Simulation summary

AgZn6Al3 (P-3m1) | r2SCAN | closest Zn–Zn contact distance: 2.66 Å | shortest Zn–Al bond length: 2.71 Å | shortest Ag–Zn bond length: 2.74 Å